{"formula": "a-S29Se25Ge24As22", "xc": "r²SCAN+rVV10", "remark": "a learned potential made the glass", "density (d) [g/cc]": 3.782, "Young's modulus (Y) [GPa]": 20.347, "mean coordination number ⟨r⟩": 2.690, "avg. bond length [angstrom]": 2.351, "per-atom formation energy [eV per atom]": -0.150}